Calculated properties

- ScSn₂TaO₆ (R3m, #160): PBEsol, harmonic, at constant volume harmonic heat capacity at 298 K by PBEsol 204 J/(mol K)
- BaSnS₂ (P2₁/c, #14): PBEsol, harmonic, at constant volume harmonic heat capacity at 298 K by PBEsol 94.8 J/(mol K)
- hafnium silicon selenide (HfSiSe) (P4/nmm, #129): PBEsol, harmonic, at constant volume harmonic heat capacity at 298 K by PBEsol 68.1 J/(mol K)
- ThCr2Si2-type SmCo₂P₂: PBEsol, harmonic, at constant volume harmonic heat capacity at 298 K by PBEsol 110.0 J/(mol K)
- Zr₆RuSn₂ (P-62m, #189): PBEsol, harmonic, at constant volume harmonic heat capacity at 298 K by PBEsol 215.1 J/(mol K)
- HfAu₃ (Pmmn, #59), element: Au: PBEsol, harmonic, at constant volume harmonic heat capacity at 298 K by PBEsol 97.6 J/(mol K)
- CsIn₄As₂ (I4/mmm, #139), element: Cs: PBEsol, harmonic, at constant volume harmonic heat capacity at 298 K by PBEsol 170.1 J/(mol K)
- CsIBr (I4/mmm): PBEsol, harmonic, at constant volume harmonic heat capacity at 298 K by PBEsol 74.1 J/(mol K)
- NaTl3Se4 (I422), element: Na: PBEsol, harmonic, at constant volume harmonic heat capacity at 298 K by PBEsol 195.2 J/(mol K)
- Zr₂RuSi₂ (P4/mbm, #127): PBEsol, harmonic, at constant volume harmonic heat capacity at 298 K by PBEsol 110.0 J/(mol K)
- Ta₃ReTc₂ (P-3m1, #164): PBEsol, harmonic, at constant volume harmonic heat capacity at 298 K by PBEsol 140.4 J/(mol K)
- TbB₂C₂ (P4/mbm, #127), element: Tb: PBEsol, harmonic, at constant volume harmonic heat capacity at 298 K by PBEsol 71.0 J/(mol K)